Computed values

r2SCAN+rVV10 with HSE06 band edges predicts that a Vac_Mo center in MoMgTeO₆ in P2₁2₁2, No. 18 (growth conditions giving the lowest defect formation energy) has a formation energy with Fermi level in mid gap of 4.79 eV.
r2SCAN+rVV10 with HSE06 band edges gives a Vac_Al center in silver copper aluminum telluride AgCuAl₂Te₄ in I4̄2m, No. 121 (growth conditions giving the lowest defect formation energy) (remark: further charges may be stable) a formation energy with Fermi level in mid gap of 0.86 eV.
r2SCAN with HSE06 band edges predicts that a F_S center in spinel MgY₂S₄ in Fd3̄m, No. 227 (growth conditions giving the lowest defect formation energy) (remark: further charges may be stable) has a formation energy with Fermi level in mid gap of -0.24 eV.
r2SCAN with HSE06 band edges predicts that an Al_Mg center in calcium magnesium germanide CaMgGe in Pnma, No. 62 (growth conditions giving the lowest defect formation energy) (remark: further charges may be stable) has a formation energy with Fermi level in mid gap of 0.27 eV.
r2SCAN with HSE06 band edges gives a Biᵢ center in Bi₁₀O₂₄Se₃ in C2, No. 5 (atomic chemical potentials pinned by the products of host decomposition) a formation energy with Fermi level in mid gap of 3.12 eV.
r2SCAN with HSE06 band edges gives a Vac_Ba center in mazorite (Ba₃P₂O₈) (Wyckoff position 6c at (0, 0, 0.21), growth conditions giving the defect its lowest formation energy) a formation energy with Fermi level in mid gap of -2.00 eV.
r2SCAN with HSE06 band edges gives a Vac_La center in ZnLaPO in P4/nmm, No. 129 (growth conditions giving the lowest defect formation energy) a formation energy with Fermi level in mid gap of 4.23 eV.
r2SCAN with HSE06 band edges gives a Sr_Ti center in antiferrodistortive TiSrO₃ (growth conditions giving the lowest defect formation energy) (remark: By its imaginary polar vibration the perfect crystal would distort at 0 K, and these numbers are for the undistorted form) a formation energy with Fermi level in mid gap of 3.61 eV.
r2SCAN+rVV10 with HSE06 band edges predicts that a F_Se center in SbAsTeSe₂ in R3m, No. 160 (Wyckoff 3a (0, 0, 0.39), at the chemical potential limit that most favors the defect) has a formation energy with Fermi level in mid gap of 0.82 eV.
r2SCAN with HSE06 band edges predicts that a Hᵢ center in iridium silicide Ir₃Si₅ in P2₁/c, No. 14 (growth conditions giving the lowest defect formation energy) has a formation energy with Fermi level in mid gap of 1.55 eV.
r2SCAN+rVV10 with HSE06 band edges gives Zn vacancy in ZnTe in F-43m (in the growth that favours it most) (remark: further charges may be stable) a formation energy with Fermi level in mid gap of 0.21 eV.
r2SCAN+rVV10 with HSE06 band edges predicts that Br on S's site in BaS3 in P-421m (site 4e at 0.18 0.68 0.48, in the growth that favours it most) has a formation energy with Fermi level in mid gap of 1.18 eV.
r2SCAN with HSE06 band edges predicts that a Vac_B center in B₆P in R3̄m, No. 166 (18h site at (0.1, 0.9, 0.38), under the most favorable growth conditions for the defect) has a formation energy with Fermi level in mid gap of 4.74 eV.
r2SCAN+rVV10 with HSE06 band edges predicts that a Rb_Y center in rubidium yttrium sulfide RbYS₂ in R3̄m, No. 166 (growth conditions giving the lowest defect formation energy) (remark: further charges may be stable) has a formation energy with Fermi level in mid gap of 1.40 eV.
r2SCAN+rVV10 with HSE06 band edges gives N on O's site in Bi2WO4(TeO3)2 in C2/c (site 8f at 0.22 -0.0 0.45, in the growth that favours it most) a formation energy with Fermi level in mid gap of 3.09 eV.
r2SCAN+rVV10 with HSE06 band edges predicts that a C_P center in strontium zinc bismuth phosphide Sr₂ZnBiP in P2₁/m, No. 11 (growth conditions giving the lowest defect formation energy) has a formation energy with Fermi level in mid gap of 2.55 eV.